Simulation summary

crystal	space group	system	theory	magnetic moment [μB/atom]
Ti₂Sc₂Ge₂C	I4/mmm	-	r²SCAN	0.24
Sr6Ni5O15	R32	-	r2SCAN+U	0.08
PdNi₄Cu₄ intermetallic	I4/mmm	-	HISS	0.44
TiFe₃Bi₃SrO₁₂	R3	-	r2SCAN+U	0.00
RhNiCu₅ intermetallic	Cm	-	HSE	0.09
CoNiZnGe	F-43m	(110) surface, 8.1 Å film	HSE12s	0.46
strontium silver neptunium bromide SrAg₂NpBr₈	P-1	-	r2SCAN+rVV10	0.25
FeLaCaSbO₆	P1	-	r2SCAN+U	0.00
barium nickel arsenide Ba₂NiAs₂	I4/mmm	-	r²SCAN	0.39
Ag₁₆Ge₇O₂₄C	P1	-	HSE	0.00
Ge₃As₄	Pnma	-	HSE	0.00
Ti₂MnRh₃ intermetallic	Cmmm	-	r²SCAN	0.76
actinium palladium iridium oxide AcPdIrO₆	P-31c	-	r²SCAN	0.00
Heusler AlNi₂Mn	-	-	r2SCAN+SOC	1.17
gadolinium antimonide Gd₅Sb₃	P6₃/mcm	-	r2SCAN+rVV10	4.82
Pb2Fe2OS2F2	I4/mmm	-2% biaxial strain in the (001) plane	r2SCAN+rVV10	0.89
CuZnSn	F-43m	-	r2SCAN+rVV10	0.00
calcium gold germanide CaAuGe	Pnma	-	r²SCAN	0.00
Y₆Ru₅Ag intermetallic	-	(001)-oriented slab, approximately 7 Å thick, {110} in cubic notation, with iron replacing the outermost ruthenium	HISS	0.69
sodium tin fluoride NaSn₂F₉	P-3c1	-	r²SCAN	0.00
TaMoCo₃Cu intermetallic	R3m	-	r2SCAN+rVV10	1.09
K2V2Br5Cl	Amm2	on the lattice of Rb2V2Br5Cl	BLYP+U	0.60
ScHf₃Fe₄ intermetallic	R-3m	-	r²SCAN	0.00
manganese titanate	C2/m	-	r2SCAN+U	0.00